Simulation summary

Q: What does r2SCAN+rVV10 shifted to the HSE06 gap give for SnSr<sub>3</sub>Se<sub>4</sub> (P4/mmm)?
A: The calculated absorption edge offset above E<sub>g</sub> is 0.02 eV, the photon energy at which the direct absorption coefficient reaches 10 μm⁻¹ is 1.84 eV, the α<sub>dir</sub>(589 nm) is 22 per μm and the photovoltaic efficiency limit of a 0.5 μm film from direct optical transitions is 30.4 %.

Task: estimate the hybrid DFT (HSE06) result for AlScAg<sub>2</sub>Te<sub>4</sub> (I-4).
Answer: calculated smallest valence-to-conduction band separation at the same k-point 2.50 eV, calculated band gap in the presence of spin-orbit coupling 2.06 eV and calculated minimum vertical band gap in the presence of SOC 2.36 eV